Computed values

## C$_{6}$H$_{15}$ClN$_{4}$O$_{2}$ (P1, no. 1)
r2SCAN+rVV10 results
m$_{e}$*: 9.00 m₀